compound	theory	remark	result
Ba₃In₂O₆(001) deposited on titanium dioxide (100) [P4₂/mnm]	r²SCAN+rVV10	-	work of separation 0.889 J/m²; shortest interatomic distance across the interface 1.81 Å; interface dipole (ID) -2.74 eV
Co₂MnSi(110) deposited on AlInN₂(100) [wurtzite (11-20)]	r²SCAN+rVV10	this method failed a lab check: work of separation	work of separation 2.21 J/m²
TmMg(100) deposited on HgIn(011̄2)	r²SCAN+rVV10	-	work of separation 2.54 J/m²; shortest interatomic distance across the interface 2.99 Å; ΔΦ (TmMg relative to HgIn) -0.820 eV
Pb(001) on AlF3(01−12) (rhombohedral trifluoride structure)	r²SCAN+rVV10	this method failed a lab check: a work of adhesion's change between two substrates	work of separation 0.27 J/m²; min(W_sep, 2γ_metal) 0.27 J/m²; θc 115 deg
bismuth oxychloride (001) deposited on silver sulfate (011)	r²SCAN+rVV10	-	work of separation 0.425 J/m²; shortest interatomic distance across the interface 2.74 Å; interface dipole (ID) -0.422 eV
Fm-3m Pt(110) on P63/mmc Be(10-11), fit 3	r²SCAN+rVV10	-	work of separation 4.90 J/m²; shortest interatomic distance across the interface 2.15 Å; ΔΦ (Pt relative to Be) 0.243 eV
P42/mnm GeO2(110) on P-4m2 InGaAs2(100) [zincblende (110)], fit 2	r²SCAN+rVV10	-	work of separation 0.677 J/m²; shortest interatomic distance across the interface 2.20 Å; interface dipole (ID) 1.43 eV
gold(001)/TaN-ended ditantalum nitride (101̄1) (ε-Fe2N type) interface	r²SCAN+rVV10	-	work of separation 2.57 J/m²; min(W_sep, 2γ_metal) 2.57 J/m²; θc 32 deg; interlayer distance at the interface 1.83 Å